Calculated properties

1. SrZn2As2 (space group P-3m1, no. 164): PBEsol formation energy -0.6 eV per atom
2. KLiFe2O4 (space group R3, no. 146): r2SCAN formation energy -1.8 eV per atom
3. Ag2FeSnS4 (space group Pm, no. 6): r²SCAN+rVV10 formation energy -0.3 eV per atom [observed: Ag2FeSnS4 (phase not stated): formation enthalpy = -322.1 kJ/mol (298 K, EMF)]
4. Mg3Sn (space group Pm-3m, no. 221): r2SCAN formation energy -0.1 eV per atom
5. La2H2Se (space group P-3m1, no. 164): r2SCAN formation energy -1.4 eV per atom
6. In2GaN3 (space group Immm, no. 71): MACE-MPA-0 (machine-learned potential) formation energy 0.2 eV per atom
7. β-Cu2P2O7 (space group C2/m, no. 12): r2SCAN formation energy -1.8 eV per atom
8. Sr3P6O6N8 (space group P-3, no. 147): r2SCAN formation energy -1.8 eV per atom